DFT results

- AgSe (silver selenide) (P-1, no. 2): r²SCAN closest Se–Se contact distance 2.45 Å, d_NN(Ag–Se) 2.54 Å
- InSbO4 (indium antimonate) (P2_1/c, no. 14), antisite indium on the antimony sublattice: r²SCAN with HSE06 band edges (remark: further charges may be stable) ZPL position for electron capture by a center of charge -1 1.09 eV, structural relaxation energy after a defect of charge -1 captures an electron 1.06 eV, average phonon energy for electron capture in charge state -1 46 meV, HR factor S, lower limit (e⁻ capture, charge state -1) 23.1, classical nonradiative multiphonon (NMP) barrier for electron capture in charge state -1 0.00 eV